Computed values

| Compound | Space group | Case | Functional | Result |
|---|---|---|---|---|
| ZrGeTe4 | Cmc21 | Se on Te's site, site 4a at 0 0.22 0.42, in the growth that favours it most | r2SCAN+rVV10 with HSE06 band edges | formation energy with Fermi level in mid gap 0.04 eV |
| monoclinic PbCd3Te4 | Cm, no. 8 | - | hybrid DFT (HSE06) | density 6.034 g/cm³; mean distance to the nearest neighbour 2.856 Å; lattice constant a 16.88 Å; lattice constant b 4.683 Å; lattice constant c 7.753 Å; β of the conventional cell 108.7 ° |
| tetragonal Sc2Cr3Si4 | P4_12_12, no. 92 | - | DFT (r2SCAN) | energy of formation -0.53 eV per atom |
| CuGaGeTe4 | I-4 | at 600 K | r2SCAN+rVV10 | lattice thermal conductivity 2.3 W/(m K); isotopically pure lattice thermal conductivity 2.4 W/(m K); lattice thermal conductivity in 100 nm grains 1.7 W/(m K); lattice thermal diffusivity 1.7 mm²/s; isochoric heat capacity 1.42 MJ/(m³ K); heat capacity weighted anharmonic linewidth percent of frequency 4.1 |
| orthorhombic plutonium triiodide | Cmcm, no. 63 | - | r2SCAN+rVV10 | net moment 1.25 μB per atom |
| tetragonal YbHf2H7 | I4mm, no. 107 | - | DFT (r2SCAN) | mean Bader charge (Yb) 1.49 e; mean Bader charge (Hf) 1.77 e; mean Bader charge (H) -0.72 e |
| orthorhombic Sc2NiIn2Sn4 | Cmmm, no. 65 | - | DFT (r2SCAN) | colour CIELAB (L*) 79; colour CIELAB (a*) 0.00; colour CIELAB (b*) -3; colour CIELAB (C*) 3 |
| monoclinic ordered Mg0.5Zn0.5S | Cm, no. 8 | - | DFT (r2SCAN) | elastic constant (C46) 8.9 GPa |